First-principles data

1. monoclinic LuBiO4 (P2/c), (001) face, 10.8 Å film: r2SCAN surface energy σ 1.2 J/m²
2. tetragonal AlPO4 (aluminum phosphate) (I41), (110) face: r2SCAN surface energy σ 0.7 J/m²